Pb$_2$TeSe$_6$ (space group No. 12) was studied in DFT-HSE06, where its calculated E$_g$ equals 0.00 eV.

Chlorine incorporated on the oxygen sublattice (ClO) in high-pressure clinoenstatite (magnesium metasilicate) (space group No. 15) (Wyckoff position 8f (0.12, 0.27, 0.13), at the chemical potential limit most favorable to the defect) was studied in r²SCAN with HSE06 band edges (remark: further charges may be stable), where its defect formation energy E^f for a mid-gap Fermi level equals 2.09 eV.

Y$_2$CoPt (space group No. 38) was studied in DFT-r2SCAN, where its density equals 8.20 g cm⁻³.

KBiGeS$_4$ (space group No. 14) (at a temperature of 300 K) was studied in r²SCAN+rVV10, where its κ$_L$ along a in a single 100 nm grain equals 0.61 W/(m·K), its b-axis κ$_{ph}$ within one 100 nm crystallite equals 0.45 W/(m·K) and its lattice contribution to the thermal conductivity along c within one grain of size 100 nm equals 0.36 W/(m·K).